Calculated properties

[r2SCAN] rhombohedral Au2SnBi (R-3m): unit-cell volume (hexagonal axes) = 290.0 Å³, number of formula units Z = 3
[revPBE+D3] orthorhombic calcium tantalum oxynitride (Pmc21): volume of the conventional unit cell (20 atoms) = 245.0 Å³, volume per atom = 12.25 Å³
[PBEsol] Na3Bi (Fm-3m): cell volume V (16 atoms) = 439.0 Å³
[r2SCAN] Ag4InP10 (R3m): unit cell volume (hexagonal axes, 45 atoms) = 908.6 Å³, volume per atom = 20.19 Å³